- intermetallic RhGa2 (Pnma): r2SCAN meta-GGA mean Bader charge on rhodium atoms -0.82 e, mean Bader charge on gallium atoms 0.41 e
- TaSe2S (Cmcm): r²SCAN+rVV10 mean Bader charge on tantalum atoms 1.89 e, mean Bader charge on selenium atoms -0.57 e, mean Bader charge on sulfur atoms -0.74 e
- intermetallic V5FeRu6 (Cmmm): r2SCAN meta-GGA mean Bader charge on vanadium atoms 1.13 e, mean Bader charge on iron atoms 0.47 e, mean Bader charge on ruthenium atoms -1.02 e
- BaMn2PN (Cmcm): r2SCAN meta-GGA mean Bader charge on barium atoms 1.33 e, mean Bader charge on manganese atoms 0.97 e, mean Bader charge on phosphorus atoms -1.63 e, mean Bader charge on nitrogen atoms -1.63 e
- La8As3P4 (C2/m): r²SCAN+rVV10 mean Bader charge on lanthanum atoms 1.58 e, mean Bader charge on arsenic atoms -1.74 e, mean Bader charge on phosphorus atoms -1.79 e
- NiPt2 (P-3m1): r2SCAN meta-GGA mean Bader charge on nickel atoms 0.50 e, mean Bader charge on platinum atoms -0.25 e
- bismuth manganese chloride BiMn2Cl8 (P-1): r²SCAN+U+rVV10 mean Bader charge on bismuth atoms 1.74 e, mean Bader charge on manganese atoms 1.53 e, mean Bader charge on chlorine atoms -0.60 e
- intermetallic Sc3GaAl3 (Imm2): r2SCAN meta-GGA mean Bader charge on scandium atoms 1.30 e, mean Bader charge on gallium atoms -1.92 e, mean Bader charge on aluminum atoms -0.66 e
- La5Ti2O12 (C2/m): r2SCAN meta-GGA mean Bader charge on lanthanum atoms 2.16 e, mean Bader charge on titanium atoms 2.32 e, mean Bader charge on oxygen atoms -1.29 e
- CsHgInF6 (Imma): r2SCAN meta-GGA mean Bader charge on cesium atoms 0.95 e, mean Bader charge on mercury atoms 1.34 e, mean Bader charge on indium atoms 2.20 e, mean Bader charge on fluorine atoms -0.75 e
- intermetallic TaMoFe4 (F-43m): r2SCAN meta-GGA mean Bader charge on tantalum atoms 1.00 e, mean Bader charge on molybdenum atoms 0.12 e, mean Bader charge on iron atoms -0.28 e
- La4BiAsTe2 (P2/m): r²SCAN+rVV10 mean Bader charge on lanthanum atoms 1.56 e, mean Bader charge on bismuth atoms -1.61 e, mean Bader charge on arsenic atoms -1.83 e, mean Bader charge on tellurium atoms -1.39 e
- Mg2Pd4AuTe (R-3m): r2SCAN meta-GGA mean Bader charge on magnesium atoms 1.61 e, mean Bader charge on palladium atoms -0.64 e, mean Bader charge on gold atoms -0.61 e, mean Bader charge on tellurium atoms -0.05 e
- Sc4AuGeC2 (P-6m2): r2SCAN meta-GGA mean Bader charge on scandium atoms 1.67 e, mean Bader charge on gold atoms -1.10 e, mean Bader charge on germanium atoms -1.21 e, mean Bader charge on carbon atoms -2.20 e
- LiCm2HO3 (Immm): r2SCAN meta-GGA mean Bader charge on lithium atoms 0.87 e, average Bader charge of Cm 2.01 e, mean Bader charge on oxygen atoms -1.40 e, mean Bader charge on hydrogen atoms -0.67 e
- intermetallic La2IrAg (P2_1/m): r2SCAN meta-GGA mean Bader charge on lanthanum atoms 1.36 e, mean Bader charge on iridium atoms -1.76 e, mean Bader charge on silver atoms -0.95 e
- C14H8F6N2 (P2_1/c): r²SCAN+rVV10 mean Bader charge on carbon atoms 0.31 e, mean Bader charge on hydrogen atoms 0.09 e, mean Bader charge on nitrogen atoms -0.49 e, mean Bader charge on fluorine atoms -0.68 e
- intermetallic Sr3Cu4Ag2 (C2/m): r2SCAN meta-GGA mean Bader charge on strontium atoms 1.37 e, mean Bader charge on copper atoms -0.61 e, mean Bader charge on silver atoms -0.82 e
- intermetallic Ag12Au3Ga (P4/mmm): r2SCAN meta-GGA mean Bader charge on silver atoms 0.07 e, mean Bader charge on gold atoms -0.37 e, mean Bader charge on gallium atoms 0.28 e
- Rb2ClF6 (I4/mmm): r2SCAN meta-GGA mean Bader charge on rubidium atoms 0.92 e, mean Bader charge on chlorine atoms 1.45 e, mean Bader charge on fluorine atoms -0.55 e
- pyrochlore Tm2Sn2O7: r2SCAN meta-GGA mean Bader charge on thulium atoms 2.26 e, mean Bader charge on tin atoms 2.58 e, mean Bader charge on oxygen atoms -1.38 e
- lanthanum gold silicide LaAuSi2 (Cmcm): r2SCAN meta-GGA mean Bader charge on lanthanum atoms 1.50 e, mean Bader charge on gold atoms -0.85 e, mean Bader charge on silicon atoms -0.33 e
- C20H20S4Sn (I-4): r²SCAN+rVV10 mean Bader charge on tin atoms 1.75 e, mean Bader charge on carbon atoms -0.19 e, mean Bader charge on hydrogen atoms 0.05 e, mean Bader charge on sulfur atoms 0.25 e
- U(PO4)(OH) (Cmce): r²SCAN+U mean Bader charge on uranium atoms 2.82 e, mean Bader charge on hydrogen atoms 0.61 e, mean Bader charge on phosphorus atoms 3.89 e, mean Bader charge on oxygen atoms -1.46 e